First-principles data

According to DFT (r2SCAN), GdNi3B2 (space group P6/mmm) has a conventional cell volume (6 atoms) of 66.84 Å³.
According to MACE-MPA-0 (machine-learned potential), CaLaFe4Ge4 (space group P4/mmm) (remark: doubtful: it relaxed to a cell whose proportions differ from the given one's by over 8%) has a volume of the unit cell (Z = 1) of 171.5 Å³.
At the DFT (r2SCAN) level, orthorhombic perovskite potassium calcium fluoride shows a conventional cell volume of 330.8 Å³, a number of formula units Z of 4 and a volume per atom of 16.54 Å³.
At the HISS level, HfCr3C2N2 (space group R-3m) (remark: not the ground state; doubtful) shows a volume of the unit cell (hexagonal axes, 24 atoms) of 239.6 Å³ and a volume per atom of 9.984 Å³.
According to DFT (LDA), GaAl2B2Sb5 (space group R3m) has a unit cell volume (hexagonal axes) of 718.2 Å³, a number of formula units Z of 3 and a volume per atom of 23.94 Å³.
At the MACE-MPA-0 (machine-learned potential) level, Ba2ZrRuO6 (space group P4/mmm) shows a volume of the unit cell (10 atoms) of 144.8 Å³ and a volume per atom of 14.48 Å³.
At the AM05 level, InB3Sb2As2 (space group Amm2) shows a unit cell volume of 313.2 Å³ and a number of formula units Z of 2.
At the r²SCAN+U level, Am2Ti3O8 (space group C2/m) shows a unit-cell volume of 339.6 Å³ and a number of atoms in the cell of 26.
At the revPBE+D3(BJ) level, In4Sb3P (space group P-43m) shows a unit cell volume of 259.5 Å³ and a number of formula units Z of 1.
According to GFN1-xTB (tight binding), CoNi3Si8 (space group R-3m) has a conventional cell volume (hexagonal axes) of 523.7 Å³ and a number of atoms in the cell of 36.
According to PET-MAD-S 1.6 (machine-learned potential), CaZnSeTe (space group R3m) has a cell volume V (hexagonal axes, 12 atoms) of 381.2 Å³.
At the DFT (r2SCAN) level, aluminum trifluoride (space group P4_2/mnm) shows a volume of the unit cell of 165.1 Å³ and a number of atoms in the cell of 16.